optB88-vdW predicts that HfZrTiS6 [P312, #149] has a unit cell volume of 190.7 Å³ and a number of atoms in the cell of 9.
DFT (PBEsol) predicts that BaMg$_{2}$P$_{2}$ [#139] has a unit cell volume of 233.3 Å³ and a number of atoms in the cell of 10.
r2SCAN meta-GGA gives Tl$_{4}$Ca$_{8}$FeTiTa$_{10}$O$_{39}$ [#1] a unit-cell volume of 888.9 Å³ and a number of atoms in the cell of 63.
r2SCAN meta-GGA predicts that Hf$_{3}$CSb [#63] has a unit-cell volume of 359.6 Å³ and a number of atoms in the cell of 20.
DFT (PBEsol) gives Ga$_{2}$BAs$_{2}$Sb [#44] a unit-cell volume (Z = 2) of 250.7 Å³.
revTPSS gives Na2TaNbO6 [Fm-3m] a unit-cell volume (40 atoms) of 499.9 Å³ and a volume per atom of 12.50 Å³.
r²SCAN+rVV10 predicts that D022 vanadium trialuminide [#139] has a cell volume of 114.8 Å³ and a number of atoms in the cell of 8.
PET-OMat-S+D3(BJ) (machine-learned potential) predicts that rhombohedral Bi2Te3 [R-3m] has a unit-cell volume (hexagonal axes, Z = 3) of 507.7 Å³.
rev-vdW-DF2 predicts that PbGeCSe [R3m] has a unit cell volume (hexagonal axes, 12 atoms) of 239.9 Å³.
DFT (PBEsol) gives orthorhombic yttrium orthoferrite [#62] a unit cell volume (Z = 4) of 209.4 Å³.
PET-OMAD-S (machine-learned potential) predicts that ZnGeN2 [R3m] has a volume of the unit cell (hexagonal axes, Z = 3) of 138.0 Å³.
r2SCAN meta-GGA predicts that Li$_{4}$Zn$_{4}$AsP$_{3}$ [#215] has a volume of the unit cell of 190.6 Å³ and a number of formula units Z of 1.
HSE06 hybrid DFT gives Pd3S [Cmcm] a cell volume of 250.5 Å³, a number of formula units Z of 4 and a volume per atom of 15.66 Å³.
SevenNet-l3i5 (machine-learned potential) gives HfRhGe [#189] a conventional cell volume of 149.9 Å³ and a number of atoms in the cell of 9.
r2SCAN meta-GGA gives Ta2Nb2Co4SiGe3 [I-42m] a conventional cell volume (24 atoms) of 360.5 Å³ and a volume per atom of 15.02 Å³.
r2SCAN meta-GGA gives Sc2In3Ti6S16 [R3m] a volume of the unit cell (hexagonal axes, 81 atoms) of 1713 Å³ and a volume per atom of 21.15 Å³.